Q: What does r²SCAN give for beryllium cadmium mercury selenide (Be2CdHgSe4) (I-4, no. 82)?
A: The formation enthalpy is -0.70 eV atom⁻¹.

Task: estimate the r²SCAN result for lithium hexafluoroiridate(IV) (P42/mnm, no. 136) (remark: has imaginary modes; without LO-TO splitting).
Answer: ω_max(Γ) 622 cm-1

Task: estimate the r²SCAN result for barium indium hafnium oxide (Ba3InHf2O9) (P-3m1, no. 164).
Answer: μ0M 0.052 T and spin polarisation P(EF) -94 %

Task: estimate the r²SCAN result for Ag6AuBi (P-6m2).
Answer: real permittivity ε′ at 633 nm -18 and absorptive part ε2 of the complex permittivity for 633 nm light 14

Q: What does r²SCAN give for intermetallic Sc5Mg2Ni2Pd (P4/mbm, no. 127)?
A: The mean atoms-in-molecules (AIM) basin volume for Sc is 13.5 Å^3, the mean atoms-in-molecules (AIM) basin volume for Mg is 15.5 Å^3, the mean atoms-in-molecules (AIM) basin volume for Ni is 32.6 Å^3 and the mean atoms-in-molecules (AIM) basin volume for Pd is 32.8 Å^3.

Task: estimate the r2SCAN + SOC result for free carriers (electrons) in ordered ZnSe0.8S0.2 (R3m, no. 160).
Answer: thermopower S with 1e+18 carriers/cm³ at 900 K -393 μV K⁻¹, thermopower S with 1e+19 carriers/cm³ at 900 K -205 μV K⁻¹ and thermopower S with 1e+20 carriers/cm³ at 900 K -67 μV K⁻¹

Task: estimate the r²SCAN result for yttrium copper carbide (Y6Cu2C) (P21/c, no. 14).
Answer: formation enthalpy -0.23 eV atom⁻¹

Task: estimate the r²SCAN result for potassium silicide (I41/acd, no. 142).
Answer: bulk modulus B0 19 GPa

Task: estimate the r2SCAN+rVV10 result for CsYP2Se4S3 (C2).
Answer: minimum P–S interatomic distance 2.02 Å, minimum P–Se interatomic distance 2.18 Å, minimum Y–S interatomic distance 2.74 Å and minimum Cs–S interatomic distance 3.62 Å

Q: What does r²SCAN give for yttrium palladium germanide (Y2Pd2Ge) (C2/c, no. 15)?
A: The optical absorption per unit volume of a small spherical particle in water between 400 and 700 nm is 18 μm²/μm³ and the optical absorption per unit volume of a small spherical particle in water between 700 and 1350 nm is 4.9 μm²/μm³.

Task: estimate the r²SCAN result for a (011) slab of B19 WIr.
Answer: surface energy γ 3.08 J m⁻²

Task: estimate the rev-vdW-DF2 result for 1T-tantalum disulfide.
Answer: magnetic moment per atom 0.00 Bohr magnetons per atom

Q: What does HSE06 give for K2ZrSe3 (Cmcm)?
A: The calculated band gap is 1.95 eV.

Q: What does r²SCAN give for gallium tantalate (C2/m, no. 12) (at 600 K)?
A: The 100 × F_cubic/F_harmonic at classical thermal displacements is 18, the percent of heat-carrying phonon scattering due to four-phonon processes is 11 and the wave-like tunneling share of κL in percent is 15.

Task: estimate the r2SCAN with HSE06 band edges result for crystalline Ag3Ni on an a-ZrO2 substrate, with 2 interfacial O atoms per nm² (remark: a learned potential made the glass; doubtful).
Answer: Schottky barrier height for holes 2.799 eV

Q: What does r²SCAN give for lutetium gallium oxide (LuGaO3) (R-3, no. 148)?
A: The rigidity modulus is 71 GPa and the Young's modulus E is 189 GPa.

Task: estimate the r²SCAN result for magnesium nickel silicide (Mg2NiSi2) (C2/m, no. 12).
Answer: mean imaginary dielectric constant ε₂ due to interband transitions at wavelengths of 800 to 2500 nm 23

Q: What does r²SCAN give for vanadium gold carbide (V3AuC2) (P-3m1, no. 164)?
A: The average volume per atom is 11.3 Å³ per atom.

Q: What does r²SCAN give for intermetallic PtCu5 (Cm, no. 8)?
A: The unscreened Drude plasma frequency ħω_p is 6.63 eV, the lowest of the three principal unscreened plasma energies is 6.29 eV, the localized surface plasmon resonance quality factor −ε1/ε2 at 633 nm is 0.53, the solar energy absorption of an opaque layer is 30 %, the daylight transmittance of a 10 nm film is 25 % and the hyperbolic spectral bandwidth Δ(ħω) is 0.00 eV.

Q: What does r²SCAN give for Ti3Ir2NiIn2Si (Amm2)?
A: The formation enthalpy is -0.67 eV atom⁻¹.

Q: What does r2SCAN+rVV10 give for Pb4SnS5 (I4/mmm)?
A: The energy above hull (E_hull) is 22 meV/atom, the cohesive energy of the solid is 3.75 eV atom⁻¹, the mass density is 7.12 g/cm³ and the ΔEf with SOC is -0.523 eV atom⁻¹.

Q: What does r²SCAN give for intermetallic SrYPt2Zn2 (P-3m1, no. 164)?
A: The 4d-projected local density of states at the Fermi level per eV per strontium atom is 0.68, the 4d-projected local density of states at the Fermi level per eV per yttrium atom is 1.25, the 5d-projected local density of states at the Fermi level per eV per platinum atom is 0.19 and the 3d-projected local density of states at the Fermi level per eV per zinc atom is 0.010.

Q: What does r²SCAN give for intermetallic ScCu2Zn9 (I41/amd, no. 141)?
A: The 3d-projected local density of states at the Fermi level per eV per scandium atom is 0.95, the 3d-projected local density of states at the Fermi level per eV per copper atom is 0.057 and the 3d-projected local density of states at the Fermi level per eV per zinc atom is 0.005.

Q: What does r2SCAN+rVV10 give for niobium sulfide (NbS4) (C2/c, no. 15) (at 600 K)?
A: The 100 × F_cubic/F_harmonic at classical thermal displacements is 22, the percent of heat-carrying phonon scattering due to four-phonon processes is 20 and the wave-like tunneling share of κL in percent is 8.

Q: What does r2SCAN+rVV10 give for C12H15FN2O4 (C2, no. 5)?
A: The average Bader charge of C is 0.47 e, the average Bader charge of H is 0.17 e, the average Bader charge of O is -1.21 e, the average Bader charge of N is -1.32 e and the average Bader charge of F is -0.68 e.

Task: estimate the r²SCAN result for intermetallic ZrAgAu2 (Pmmn, no. 59).
Answer: CIELAB lightness L* 79, CIE a* -4, yellowness (b*) 8 and chroma (C*ab) 9

Task: estimate the MACE-MPA-0 (machine-learned potential) result for NaZr2PTe2 (R-3m).
Answer: wavenumber of the lowest-lying optical phonon at the Brillouin zone centre (negative if imaginary) 73.17 cm-1

Q: What does r²SCAN give for intermetallic MoPtNi2 (Pmm2, no. 25)?
A: The formation enthalpy is -0.11 eV atom⁻¹.

Task: estimate the HSE06 + SOC result for thallium lutetium sulfide (TlLuS2) (R-3m, no. 166).
Answer: 900 K thermoelectric power (TEP) without doping 284 μV K⁻¹

Task: estimate the MACE-MPA-0 (machine-learned potential) result for Ba2SiSe3S (P21, no. 4).
Answer: average volume per atom 30.8 Å³ per atom

Task: estimate the r2SCAN+U result for a (001) slab of iron oxide (Fe10O11) (P-1, no. 2) (O-terminated, with Fe, O and Fe beneath, from the bulk band edges).
Answer: surface ionization potential (IP) 4.44 eV

Q: What does SevenNet-l3i5 (machine-learned potential) give for the (110) surface of ThS2 (Fm-3m) (11.7 Å film)?
A: The surface energy γ is 0.53 J m⁻².